DFT results

[r2SCAN+rVV10] Ba4IrPt (space group C2/c): convex hull distance ΔE_hull = 84 meV atom⁻¹, crystal binding energy relative to isolated atoms = 4.14 eV per atom, N(EF) = 0.65 per eV per atom, bare electronic specific heat coefficient γ = 9.18 mJ/(mol K²), crystal density = 6.16 g/cm³, ΔHf (incl. SOC) = -0.320 eV per atom
[DFT-r2SCAN] trigonal OsScBiO6 (space group No. 163): convex hull distance ΔE_hull = 46 meV atom⁻¹, crystal binding energy relative to isolated atoms = 5.39 eV per atom, N(EF) = 0.39 per eV per atom, bare electronic specific heat coefficient γ = 8.37 mJ/(mol K²), crystal density = 7.62 g/cm³, ΔHf (incl. SOC) = -1.837 eV per atom
[DFT-r2SCAN] orthorhombic Sn6Ru3Ba (space group No. 63): convex hull distance ΔE_hull = 0.0 meV atom⁻¹, crystal binding energy relative to isolated atoms = 4.36 eV per atom, N(EF) = 0.41 per eV per atom, bare electronic specific heat coefficient γ = 9.7 mJ/(mol K²), crystal density = 8.00 g/cm³, ΔHf (incl. SOC) = -0.312 eV per atom
[DFT-r2SCAN] tetragonal In2PdMg2 (space group No. 141): convex hull distance ΔE_hull = 59 meV atom⁻¹, crystal binding energy relative to isolated atoms = 2.80 eV per atom, N(EF) = 0.38 per eV per atom, bare electronic specific heat coefficient γ = 4.50 mJ/(mol K²), crystal density = 5.88 g/cm³